{"formula": "Ag2ScRuO5", "sg": "Pnma", "xc": "r2SCAN", "conventional cell volume [Å³]": 459.7, "number of atoms in the cell": 36, "volume per atom [Å³]": 12.77}
{"formula": "V2Co", "sg": "I4/mcm", "xc": "BEEF-vdW", "cell volume (12 atoms) [Å³]": 152.3}
{"formula": "MgPb", "sg": "P-6m2", "xc": "revTPSS", "unit-cell volume (2 atoms) [Å³]": 52.37}
{"formula": "hexagonal MoP", "xc": "r2SCAN", "volume of the conventional unit cell (Z = 1) [Å³]": 28.84}
{"formula": "K3BaMgAu", "sg": "P4/nmm", "xc": "r2SCAN", "unit cell volume (12 atoms) [Å³]": 637.9}
{"formula": "KMgSbCl6", "sg": "P312", "xc": "PBEsol", "cell volume [Å³]": 264.5, "number of atoms in the cell": 9}
{"formula": "LiBiHf2S6", "sg": "C2/m", "xc": "r²SCAN+rVV10", "unit cell volume [Å³]": 886.0, "number of formula units Z": 4}
{"formula": "TiNiPd2", "sg": "P4/mmm", "xc": "LDA", "unit cell volume (4 atoms) [Å³]": 52.26}
{"formula": "Sr2Ir3PtSb4", "sg": "P-4m2", "xc": "r2SCAN", "unit cell volume (10 atoms) [Å³]": 224.9}
{"formula": "Ba2NiTeO6", "sg": "Fm-3m", "xc": "r2SCAN", "volume of the unit cell (40 atoms) [Å³]": 533.2, "volume per atom [Å³]": 13.33}
{"formula": "BP", "sg": "P-6m2", "xc": "r²SCAN+rVV10", "conventional cell volume [Å³]": 65.26, "number of formula units Z": 2}
{"formula": "TaTiRu2", "sg": "P4/mmm", "xc": "PBEsol", "unit cell volume [Å³]": 59.29, "number of atoms in the cell": 4}
{"formula": "Zr4Ni2In5", "sg": "P2/m", "xc": "PBE", "volume of the unit cell [Å³]": 226.8, "number of formula units Z": 1, "volume per atom [Å³]": 20.62}
{"formula": "BeH(BH4)", "sg": "C222_1", "xc": "r2SCAN", "conventional cell volume [Å³]": 284.8, "number of formula units Z": 4, "volume per atom [Å³]": 10.17}
{"formula": "LiFeF3", "sg": "P-1", "xc": "PBE", "cell volume V [Å³]": 111.2, "number of formula units Z": 2}
{"formula": "Ta2Nb3P5", "sg": "R-3m", "xc": "r2SCAN", "unit cell volume (hexagonal axes) [Å³]": 485.2, "number of atoms in the cell": 30}
{"formula": "HfZrTi6Pd8In4Sb4", "sg": "C2", "xc": "MACE-MPA-0+D3(BJ) (machine-learned potential)", "unit cell volume [Å³]": 939.0, "number of atoms in the cell": 48}
{"formula": "Ba2SeH2", "sg": "P-3m1", "xc": "LDA", "conventional cell volume [Å³]": 128.0, "number of formula units Z": 1}
{"formula": "AgBi2F8", "sg": "C2/m", "xc": "PBEsol", "unit cell volume [Å³]": 297.9, "number of formula units Z": 2, "volume per atom [Å³]": 13.54}
{"formula": "Ti6TlB11", "sg": "P-6m2", "xc": "r2SCAN", "unit cell volume [Å³]": 344.9, "number of formula units Z": 2}
{"formula": "BaSr2Ta3O9", "sg": "P4/mmm", "xc": "PBE", "unit cell volume [Å³]": 204.7, "number of formula units Z": 1}
{"formula": "Mg6WO8", "sg": "Fm-3m", "xc": "r2SCAN", "unit cell volume [Å³]": 608.7, "number of formula units Z": 4}
{"formula": "Hf3N4", "sg": "I-43d", "xc": "PBEsol", "volume of the conventional unit cell (28 atoms) [Å³]": 423.1}
{"formula": "ScTaC", "sg": "Imma", "xc": "r2SCAN", "unit cell volume [Å³]": 369.1, "number of formula units Z": 8}